Simulation summary

The Mössbauer hyperfine parameters of 237Np in Ba2PdNpS6 in C2/m, #12 was studied in r²SCAN+rVV10, where its isomer shift (IS) at the Np site relative to NpAl2 equals -11 mm/s.